Computed values

DFT (r2SCAN) predicts that LiLuO2 (space group R-3m) has a unit cell volume (hexagonal axes) of 139.2 Å³ and a number of formula units Z of 3.
DFT (r2SCAN) predicts that Sc6NiSn2 (space group P-62m) has a unit cell volume (Z = 1) of 198.3 Å³.
DFT (PBE) gives Sn3Ge3N8 (space group Imm2) a unit cell volume of 343.5 Å³ and a number of atoms in the cell of 28.
B3LYP gives CCu8S12Si3 (space group P1) a unit cell volume of 468.5 Å³, a number of atoms in the cell of 24 and a volume per atom of 19.52 Å³.